DFT results

Task: estimate the r2SCAN meta-GGA result for Ca3Mg4 [P63/m].
Answer: real part of the relative permittivity at 633 nm -13 and imaginary part of the dielectric constant at a wavelength of 633 nm 6.2